Computed values

Q: What does GFN1-xTB (tight binding) give for BiSe (#14) (remark: doubtful: it relaxed to a cell whose proportions differ from the given one's by over 8%)?
A: The volume of the conventional unit cell is 232.0 Å³ and the number of atoms in the cell is 8.